Calculated properties

When rhombohedral Ge₉C (R3m, No. 160) is calculated with PET-MAD-S 1.6 (machine-learned potential), the cell volume (hexagonal axes) is 619.7 Å³, the number of formula units Z is 3 and the volume per atom is 20.66 Å³.
When Ca3MgMo4O16 (C2) is calculated with r²SCAN, the cell volume V (48 atoms) is 592.2 Å³.
When natrochalcite-type NaCo₂Mo₂O₁₀H₃ is calculated with r2SCAN+U, the unit cell volume (Z = 2) is 405.0 Å³ and the volume per atom is 11.25 Å³.
We ran rev-vdW-DF2 on rhombohedral elemental selenium (R3̄, No. 148) and found that its cell volume (hexagonal axes, 18 atoms) is 467.0 Å³.
When BiGa15Te8Se32 (I-4) is calculated with r²SCAN, the unit cell volume (Z = 2) is 3060 Å³.
When half-Heusler zirconium nickel stannide is calculated with r²SCAN, the volume of the conventional unit cell is 228.7 Å³ and the number of formula units Z is 4.
When SrCaF4 (Cmmm) is calculated with PET-MAD-S 1.6 (machine-learned potential), the volume of the conventional unit cell is 212.1 Å³ and the number of atoms in the cell is 12.
We ran r2SCAN+U on monoclinic Ti₈Nb₃SbO₂₆ (P2/m, No. 10) and found that its cell volume (Z = 2) is 973.6 Å³.